{"formula": "In₂RhBa₂", "sg": "C2/m", "xc": "DFT-r2SCAN", "V/N [Å3/atom]": 32.4}
{"formula": "Hf₃PdO₈", "sg": "P2", "xc": "DFT-PBEsol", "magnetic moment per atom [μB per atom]": 0.00}
{"formula": "K₂PtP₂O₈", "sg": "P3̄", "xc": "DFT-r2SCAN", "Vzz at the K nucleus [×10²¹ V/m²]": -1.59, "asymmetry parameter of the electric field gradient at K": 0.00, "modulus of the potassium nuclear quadrupole coupling e²Qq/h [MHz]": 2.32, "K NQR frequency ν_NQR (highest line) [MHz]": 1.16, "Vzz at the P nucleus [×10²¹ V/m²]": -2.46, "asymmetry parameter of the electric field gradient at P": 0.00}
{"formula": "Au₉Cu₂Ba", "sg": "I4₁/amd", "xc": "DFT-r2SCAN", "closest Cu–Au contact distance [Å]": 2.67, "closest Ba–Au contact distance [Å]": 3.49}